orthorhombic Al2VO4 (Imma, no. 74), (001)-oriented surface by r²SCAN (remark: may be polar) => surface energy γ 1.75 J/m²
hexagonal Ti2GeN (P63/mmc, no. 194), +4.5% shear strain between [0001] and [1-100] by TPSS => calculated electronic band gap 0.00 eV
monoclinic Ba3WO6 (tribarium tungstate) (P21/c, no. 14) by r²SCAN => average net Bader charge per Ba atom 1.58 e, average net Bader charge per W atom 3.14 e, average net Bader charge per O atom -1.31 e
monoclinic CuAl (P21/m, no. 11) by r²SCAN => interband ε_2 at 0.5 eV 49, interband ε_2 at 0.75 eV 37, interband ε_2 at 1 eV 41, interband ε_2 at 1.25 eV 39, interband ε_2 at 1.5 eV 32, interband ε_2 at 2 eV 30
triclinic Co4NiRh (P-1, no. 2) by r²SCAN => average volume per atom 11.4 Å³ per atom
film of MgGeP2(100) [I-42d] on AlP(100) [F-43m], fit 2 by r²SCAN+rVV10 => shortest interatomic distance across the interface 2.35 Å
tetragonal Ta3V2Ru (P4/mmm, no. 123) by r²SCAN => EFG V_zz (V) 2.13 ×10²¹ V/m², EFG asymmetry parameter η at the V site 0.00, magnitude of C_Q(V) 2.68 MHz, highest nuclear quadrupole resonance frequency of vanadium 0.574 MHz, EFG V_zz (Ru) -5.28 ×10²¹ V/m², EFG asymmetry parameter η at the Ru site 0.00
Ca4MgZn5 (P4/mmm) by r²SCAN => Ca 3d projected DOS at the Fermi level (states/eV per Ca atom) 0.64, Zn 3d projected DOS at the Fermi level (states/eV per Zn atom) 0.006